First-principles data

compound  space group  case  theory  result
Rb2Te2Zn  #72  -  r2SCAN+rVV10 shifted to the HSE06 gap  refractive index at long wavelengths 2.19; electronic permittivity 4.78; refractive index at 589 nm 2.34; birefringence at long wavelengths 0.114; birefringence at 589 nm 0.137; Abbe number 9.8
(01-1)-oriented CrO8P2SrZn surface  #2  terminated by 2 O over O and Cr  r2SCAN+U  empty surface states below conduction bottom 0.12 eV; tensile surface stress averaged over directions 2.2 N/m